cubic Ag(111)/orthorhombic BiTaO$_4$(010); r2SCAN+rVV10; closest atomic contact across the interface: 2.95 Å; potential step due to the interface dipole: 0.968 eV
P63/m Nb3Te4(10-10) on Fm-3m K2Pt(110); r2SCAN+rVV10; closest atomic contact across the interface: 2.42 Å; potential step due to the interface dipole: 1.49 eV
tetragonal TiAl(001)/cubic CdF$_2$(111); r2SCAN+rVV10; closest atomic contact across the interface: 1.99 Å; potential step due to the interface dipole: -0.136 eV
I41/amd Mo2N(001) on F-43m BAs(100); r2SCAN+rVV10; closest atomic contact across the interface: 1.56 Å; potential step due to the interface dipole: -1.07 eV
cubic Cu(111)/tetragonal MgF$_2$(110); r2SCAN+rVV10; closest atomic contact across the interface: 2.11 Å; potential step due to the interface dipole: 0.250 eV
monoclinic V$_2$O$_5$(001)/cubic C(110); r2SCAN+rVV10; closest atomic contact across the interface: 1.39 Å
cubic Pd$_{16}$S$_7$(110)/monoclinic As$_2$Se$_3$(010); r2SCAN+rVV10; closest atomic contact across the interface: 2.34 Å; potential step due to the interface dipole: 0.241 eV
Cmcm Y3Ge4(001) on Pna21 MgGeN2(010); r2SCAN+rVV10; closest atomic contact across the interface: 1.91 Å; potential step due to the interface dipole: -0.988 eV
Fd-3m LaRu2(111) on P42/mnm MgF2(101); r2SCAN+rVV10; closest atomic contact across the interface: 2.59 Å; potential step due to the interface dipole: -0.10 eV
TiSi$_2$(010) (Fddd)/tetragonal AgYTe$_2$(101); r2SCAN+rVV10; closest atomic contact across the interface: 2.52 Å; potential step due to the interface dipole: -0.147 eV
cubic Al(110)/monoclinic Ag$_2$ZnSiS$_4$(010); r2SCAN+rVV10; closest atomic contact across the interface: 2.36 Å; potential step due to the interface dipole: -0.764 eV
tetragonal Sr$_2$Nb$_5$O$_9$(001)/orthorhombic PbCl$_2$(100); r2SCAN+rVV10; closest atomic contact across the interface: 2.80 Å; potential step due to the interface dipole: -2.19 eV
Cmcm ZrSi2(001) on P-3m1 ZrS2(0001); r2SCAN+rVV10; closest atomic contact across the interface: 2.38 Å; potential step due to the interface dipole: -0.96 eV
Fm-3m Ag(110) on Pnma SrY2O4(001); r2SCAN+rVV10; closest atomic contact across the interface: 2.22 Å; potential step due to the interface dipole: 1.04 eV
tetragonal MoB(001)/tetragonal PbF$_4$(001); r2SCAN+rVV10; closest atomic contact across the interface: 1.37 Å; potential step due to the interface dipole: -3.75 eV
tetragonal FePt(001)/cubic KCl(100); r2SCAN+rVV10; closest atomic contact across the interface: 2.76 Å; potential step due to the interface dipole: 1.53 eV